[r²SCAN0] filled skutterudite Fe₄CeP₁₂: volume of the conventional unit cell (34 atoms) = 463.1 Å³
[r²SCAN+rVV10] AgBS2 (I-42d): volume of the conventional unit cell (16 atoms) = 255.2 Å³, volume per atom = 15.95 Å³
[PET-MAD-S 1.6 (machine-learned potential)] MoCrO₆ (Cmmm): volume of the conventional unit cell (48 atoms) = 659.0 Å³
[r2SCAN] Nb₃SnS₆ (P3̄m1): volume of the conventional unit cell (Z = 1) = 208.2 Å³
[r2SCAN] Pd3Pt3Si8 (P2/m): volume of the conventional unit cell = 222.0 Å³, number of formula units Z = 1
[r2SCAN] lanthanum monofluoride (P3̄m1): volume of the conventional unit cell = 1034 Å³, number of atoms in the cell = 44, volume per atom = 23.50 Å³
[HSE06] Pt₅Ba (P6/mmm): volume of the conventional unit cell = 115.3 Å³, number of atoms in the cell = 6
[r2SCAN] TlSe-type GaInSe₂: volume of the conventional unit cell = 412.9 Å³, number of formula units Z = 4
[r2SCAN] InAl₃Zn₄Rh₄Ir₄ (P4̄2m): volume of the conventional unit cell = 220.4 Å³, number of formula units Z = 1, volume per atom = 13.77 Å³
[HSE06] Mg2Ti3O8 (R-3m): volume of the conventional unit cell (hexagonal axes, Z = 3) = 452.0 Å³
[PBEsol] BiAg₂LaS₄ (P2/m): volume of the conventional unit cell = 173.2 Å³, number of atoms in the cell = 8
[r²SCAN+rVV10] Zn₅Rb₂Sb₄ (Cmcm): volume of the conventional unit cell = 1151 Å³, number of atoms in the cell = 44
[PBEsol] Ir₃Pt (Cmmm): volume of the conventional unit cell (8 atoms) = 114.3 Å³
[rMS-RPBEl] RuScSr₂O₆ (Fm3̄m) (remark: not the ground state): volume of the conventional unit cell = 528.6 Å³, number of atoms in the cell = 40
[PBEsol] Zr4O (Pm-3m): volume of the conventional unit cell = 90.89 Å³, number of formula units Z = 1, volume per atom = 18.18 Å³
[PBEsol+U] wolframite-type gallium tantalate: volume of the conventional unit cell = 127.6 Å³, number of formula units Z = 2
[PBE] Pt4SiGe3 (Pm): volume of the conventional unit cell = 132.1 Å³, number of formula units Z = 1
[r2SCAN] Mo₂Ti₂C₃ (R3̄m): volume of the conventional unit cell (hexagonal axes) = 232.7 Å³, number of formula units Z = 3
[PET-OMAD-S (machine-learned potential)] ZrHfCo₄Si₄ (C2/m): volume of the conventional unit cell = 261.2 Å³, number of formula units Z = 2
[r2SCAN] HfMgF₆ (P3̄1c): volume of the conventional unit cell = 209.7 Å³, number of atoms in the cell = 16, volume per atom = 13.11 Å³
[HSE06] beryllium sulphide (P4₂/mnm): volume of the conventional unit cell = 119.8 Å³, number of formula units Z = 4, volume per atom = 14.97 Å³
[MACE-MPA-0 (machine-learned potential)] Hg₂SeS (P4̄m2): volume of the conventional unit cell = 116.3 Å³, number of formula units Z = 1, volume per atom = 29.08 Å³
[MACE-MPA-0 (machine-learned potential)] Al₂YLaO₆ (Imm2): volume of the conventional unit cell = 216.9 Å³, number of atoms in the cell = 20, volume per atom = 10.84 Å³
[LDA] InGa3SbP3 (R3m): volume of the conventional unit cell (hexagonal axes) = 546.8 Å³, number of atoms in the cell = 24
[MACE-MPA-0 (machine-learned potential)] Bi2InS4I (C2/m): volume of the conventional unit cell (Z = 2) = 451.1 Å³, volume per atom = 28.20 Å³
[r2SCAN] Ti₁₈BC₁₅ (C2/m): volume of the conventional unit cell = 738.5 Å³, number of atoms in the cell = 68
[HSE06] ZnRhZr₂ (Fm3̄m): volume of the conventional unit cell = 289.7 Å³, number of atoms in the cell = 16
[r2SCAN] K2Ta2O5 (P42/mmc): volume of the conventional unit cell (18 atoms) = 253.3 Å³
[r2SCAN] Al₂Fe₃Tc (Cmmm): volume of the conventional unit cell (Z = 2) = 156.4 Å³
[WC] ordered CsCd₀.₅Hg₀.₅F₃ (Fm3̄m): volume of the conventional unit cell (40 atoms) = 740.5 Å³
[r2SCAN] Cu₂Ge (P4/nmm): volume of the conventional unit cell = 81.30 Å³, number of atoms in the cell = 6
[HSE06] SnHgCs₂S₄ (C2): volume of the conventional unit cell = 532.9 Å³, number of formula units Z = 2